crystal & symmetry & method & r2SCAN gap with the coupling [eV] \\
\hline
Ba$_2$MgCl$_6$ & P2$_1$/c, monoclinic & r²SCAN with spin–orbit coupling & 6.28 \\
Ac$_2$BrF$_5$ & Immm, orthorhombic & r²SCAN with spin–orbit coupling & 5.98 \\
BaSr$_3$Zr$_4$Se$_{12}$ & Pm, monoclinic & r²SCAN with spin–orbit coupling & 0.43 \\
Cs3SrMg2Cl9 & P-3m1 & r²SCAN with spin–orbit coupling & 5.79 \\
CsGa(SO$_4$)$_2$ & P$\bar{3}$, trigonal & r²SCAN with spin–orbit coupling & 5.78 \\
Na$_3$RhF$_6$ & P2$_1$/c, monoclinic & r²SCAN with spin–orbit coupling & 2.70 \\
RbPbBr$_3$ & Cmcm, orthorhombic & r²SCAN with spin–orbit coupling & 2.37 \\
C11H21AuCl4N2 & Cmc21 & r²SCAN with spin–orbit coupling & 1.62 \\